Calculated properties

We ran DFT (r2SCAN) on Hf2N2O in #139 and found that its lowest q = 0 optical phonon frequency ν_opt (minus sign if imaginary) is 172.0 1/cm, its heat capacity Cp at 300 K is 93.05 J/(mol K) and its absolute entropy at 298.15 K is 103.20 J/(mol K).
We ran PBEsol+DMFT on TiZrZn2 in #123 and found that its coefficient of the T-linear term in the electronic heat capacity is 1.624 mJ/(mol K²).
When TaTiSi in #63 is calculated with PBEsol+DMFT, the coefficient of the T-linear term in the electronic heat capacity is 7.302 mJ/(mol K²).
When amorphous silicon-boron-carbon (5 at.% Si, 15 at.% B and 80 at.% C, density 2.049 g/cm³) is calculated with r²SCAN+rVV10 (remark: a learned potential made the glass), the S_vib(300 K) is 0.871 k_B per atom and the E_ZPE is 147 meV atom⁻¹.
We ran DFT (r2SCAN) on Ba2GeN2 in #64 and found that its isochoric molar heat capacity at 50 K is 43.0 J/(mol K), its isochoric molar heat capacity at 100 K is 74.5 J/(mol K), its isochoric molar heat capacity at 200 K is 100.0 J/(mol K), its isochoric molar heat capacity at 298 K is 110.5 J/(mol K), its isochoric molar heat capacity at 600 K is 120.5 J/(mol K) and its isochoric molar heat capacity at 1000 K is 123.0 J/(mol K).
When La2PdNi3As4 in P-4m2 is calculated with PBEsol+DMFT, the coefficient of the T-linear term in the electronic heat capacity is 10.98 mJ/(mol K²).
When amorphous Ni54Si34B12 is calculated with DFT (r2SCAN) (remark: a learned potential made the glass), the S_vib(300 K) is 2.96 k_B per atom and the E_ZPE is 49.9 meV atom⁻¹.
When K2AuP in #63 is calculated with r²SCAN+rVV10, the phonon entropy at 50 K is 30.4 J/(mol K), the phonon entropy at 100 K is 72.4 J/(mol K), the phonon entropy at 200 K is 130.0 J/(mol K), the phonon entropy at 298 K is 167.2 J/(mol K), the phonon entropy at 600 K is 235.6 J/(mol K) and the phonon entropy at 1000 K is 286.0 J/(mol K).